Simulation summary

Cu2Ca2Si (space group C2/c, No. 15) / r2SCAN / energy above hull (E_hull): 27 meV/atom / E_coh: 3.65 eV atom⁻¹ / DOS(EF): 0.25 per eV per atom / bare Sommerfeld coefficient: 2.95 mJ/(mol K²) / density ρ: 4.01 g cm⁻³